DFT results

Task: estimate the DFT (PBEsol) result for Sn$_4$SiGe$_3$O$_{16}$ in Immm.
Answer: volume of the conventional unit cell 506.9 Å³ and number of atoms in the cell 48

Q: What does r2SCAN+rVV10 give for MnRhCoAl in F$\bar{4}$3m?
A: The conventional cell volume (16 atoms) is 199.8 Å³.

Q: What does r2SCAN meta-GGA give for V4AuGaN2 in P-6m2?
A: The unit cell volume is 96.40 Å³ and the number of atoms in the cell is 8.

Task: estimate the SevenNet-l3i5 (machine-learned potential) result for zinc blende GaAs.
Answer: conventional cell volume (8 atoms) 190.4 Å³

Q: What does r2SCAN+U give for Zn$_3$FeO$_4$ in P2$_1$?
A: The unit cell volume (80 atoms) is 956.0 Å³.

Q: What does PET-OMat-S (machine-learned potential) give for B1 SrS?
A: The unit-cell volume (8 atoms) is 222.8 Å³ and the volume per atom is 27.85 Å³.

Task: estimate the DFT (PBEsol) result for HfTiV2N4 in P2/m.
Answer: unit cell volume 75.38 Å³ and number of atoms in the cell 8

Q: What does HISS+SOC give for Ta$_2$NbCN$_2$ in Pm?
A: The unit-cell volume is 68.55 Å³, the number of atoms in the cell is 6 and the volume per atom is 11.43 Å³.

Task: estimate the DFT (PBEsol) result for WC-type MoN.
Answer: unit cell volume (Z = 1) 19.75 Å³ and volume per atom 9.877 Å³

Task: estimate the r2SCAN+U result for KSr$_2$Cr$_2$F$_{11}$ in I4/mmm.
Answer: unit cell volume 482.2 Å³, number of formula units Z 2 and volume per atom 15.07 Å³

Task: estimate the r2SCAN+rVV10+SOC result for Li8Pb3 in C2/m.
Answer: unit cell volume (22 atoms) 405.6 Å³

Q: What does DFT (PBE) give for MgB2TiO6 in R-3?
A: The volume of the unit cell (hexagonal axes, Z = 3) is 285.7 Å³.

Q: What does DFT (PBE) give for MgCdTe$_2$ in R3m?
A: The volume of the conventional unit cell (hexagonal axes) is 421.2 Å³ and the number of formula units Z is 3.

Task: estimate the DFT (PBEsol) result for TaAs$_2$ in I4/mmm.
Answer: volume of the unit cell (Z = 2) 98.06 Å³

Task: estimate the CHGNet 0.3.0+D3(BJ) (machine-learned potential) result for CdZnS$_2$ in P3m1.
Answer: unit-cell volume 88.59 Å³ and number of formula units Z 1

Task: estimate the r2SCAN meta-GGA result for CoNi$_3$As$_8$ in R$\bar{3}$.
Answer: unit-cell volume (hexagonal axes) 567.0 Å³ and number of formula units Z 3

Task: estimate the r2SCAN meta-GGA result for Ti$_3$CrCo$_6$Si$_2$ in P3m1.
Answer: conventional cell volume 146.5 Å³, number of formula units Z 1 and volume per atom 12.21 Å³

Task: estimate the PET-OMat-S (machine-learned potential) result for WRuN$_2$ in Cc.
Answer: volume of the conventional unit cell 339.4 Å³ and number of formula units Z 8

Task: estimate the r2SCAN meta-GGA result for Ni$_3$AgAl$_4$ in R3m.
Answer: volume of the unit cell (hexagonal axes) 334.3 Å³ and number of atoms in the cell 24

Q: What does PET-OMat-S (machine-learned potential) give for Rb4PtAs2 in R-3m?
A: The unit cell volume (hexagonal axes, 21 atoms) is 867.2 Å³.

Task: estimate the BEEF-vdW result for gray As in R-3m (remark: it relaxed far from the starting structure).
Answer: cell volume (hexagonal axes) 186.7 Å³ and number of atoms in the cell 6

Q: What does r2SCAN meta-GGA give for In$_2$Al$_5$As$_4$Bi$_3$ in R3m?
A: The unit cell volume (hexagonal axes) is 1185 Å³ and the number of formula units Z is 3.

Q: What does r2SCAN meta-GGA give for Sr$_2$FeWO$_6$ in Fm$\bar{3}$m?
A: The volume of the unit cell is 498.9 Å³, the number of atoms in the cell is 40 and the volume per atom is 12.47 Å³.

Q: What does r2SCAN meta-GGA give for Cs$_2$CuF$_4$ in Cmce?
A: The cell volume is 546.8 Å³ and the number of formula units Z is 4.